Computed values

With PBE+D3(BJ), we obtain for Bi₃Sb₃Se₄Te₅ (Cm, no. 8) a cell volume of 907.8 Å³ and a number of formula units Z of 2.